{"compound": "Ba2Nb2O7 (barium niobium oxide)", "space_group": "Cmc21", "system": "at T = 300 K", "method": "DFT (r2SCAN)", "κ-weighted median phonon group velocity for transport along the most conductive direction [km s⁻¹]": 2.3, "median τ of heat-carrying phonons along the κ_max direction [ps]": 1.4}